CoFe2Cu2 (P2/m); PBEsol (remark: another spin order may be lower); net magnetic moment 6.70 μB per formula unit
Mn2TiO4 (#95); r²SCAN+U; net magnetic moment 0.00 μB per formula unit
rock salt HoSe; r2SCAN (remark: 4f moments left out); net magnetic moment 0.00 μB per formula unit
TeS2 (#5); r²SCAN+D4; net magnetic moment 0.00 μB per formula unit
CaSb2O4 (#123); r²SCAN+rVV10; net magnetic moment 0.00 μB per formula unit
Fe6AlGaB (P-6); PBEsol (remark: another spin order may be lower); net magnetic moment 12.11 μB per formula unit
Ba2TeF2 (P4/mmm); r²SCAN+rVV10; net magnetic moment 0.00 μB per formula unit
Mg2ZnO3 (#164); r2SCAN; net magnetic moment 0.00 μB per formula unit
CdZnGe2P4 (#82); r²SCAN+rVV10; net magnetic moment 0.00 μB per formula unit
Ga5As2PS3 (#25); r2SCAN; net magnetic moment 0.00 μB per formula unit
Co2Pd2Ni (#107); HSE06 (remark: another spin order may be lower); net magnetic moment 5.47 μB per formula unit
C14 Laves phase TiFe2; PBEsol; net magnetic moment 1.08 μB per formula unit
TaCo (#123); r²SCAN+SOC (remark: not the ground state); net magnetic moment 1.84 μB per formula unit
Sc3Cu (Pnma); r2SCAN; net magnetic moment 0.00 μB per formula unit
Sr2PbSbO6 (#14); r²SCAN+rVV10; net magnetic moment 0.00 μB per formula unit
SrCaV2O6 (#225); r2SCAN; net magnetic moment 0.00 μB per formula unit